First-principles data

Cs$_2$RbAs$_2$Cl$_9$ (P-3m1) | r2SCAN+rVV10 | effective mass of holes in the a–b plane 2.2 m0 | hole effective mass along [001] 0.64 m0
Fr4I3Cl (Cmmm, no. 65) | r2SCAN+rVV10 | hole effective mass along [001] 2.4 m0 | m$_h$* (∥ a) 40 m0
Ac(OH)$_2$Cl (Pnma) | DFT-r2SCAN | hole effective mass along the b axis 1.3 m0 | m$_h$* (∥ a) 2.1 m0 | hole effective mass along [001] 2.3 m0
Rb2RuCl2F4 (C2/m) | r2SCAN+rVV10 | hole mass 19° off the ab-plane normal 5.4 m0 | hole effective mass along the b axis 11 m0 | m* of holes at 19° from the a-axis 30 m0
ZnC$_4$N$_4$H$_2$S$_6$ (Pbcn) | r2SCAN+rVV10 | hole effective mass along [001] 4.8 m0 | m$_h$* (∥ a) 8.1 m0
KTh$_2$V$_3$O$_{12}$ (potassium thorium vanadium oxide) (C2/c) | DFT-r2SCAN | hole effective mass along the b axis 3.5 m0 | hole effective mass at 3° from the c axis 4.3 m0 | hole effective mass at 3 degrees from the direction perpendicular to the bc plane 11 m0
Sm2(CN2)NCl (Cmmm) | DFT-r2SCAN | hole effective mass along [001] 0.59 m0 | hole effective mass along the b axis 2.7 m0 | m$_h$* (∥ a) 4.0 m0
C12H15ClN4O7 (P-1) | r2SCAN+rVV10 | m$_h$* (∥ a) 9.6 m0
ThPuCl$_6$ (thorium plutonium chloride) (R-3) | r2SCAN+rVV10 | effective mass of holes in the a–b plane 9.9 m0 | hole effective mass along [001] 20 m0
InAl$_2$N$_3$ (indium aluminum nitride) (Cc) | DFT-r2SCAN | effective hole mass 5° away from the [101] direction 0.75 m0 | effective hole mass 5° away from the [10−1] direction 2.8 m0 | hole effective mass along the b axis 11 m0
C$_7$H$_9$Cl$_4$Hg$_2$NO (P-1) | r2SCAN+rVV10 | m* of holes at 17° from the a-axis 7.1 m0 | effective hole mass 11° away from the [11−1] direction 13 m0 | effective hole mass 13° away from the [011] direction 24 m0
FePaOsO$_6$ (iron protactinium osmium oxide) (C2/c) | r2SCAN+U | effective hole mass 18° away from the [101] direction 2.8 m0 | effective hole mass 8° away from the [10−1] direction 10 m0 | hole effective mass along the b axis 24 m0